Within r2SCAN+rVV10, GaGdCs2Se4 (No. 70) is found to have a unit-cell volume (Z = 8) of 3468 Å³.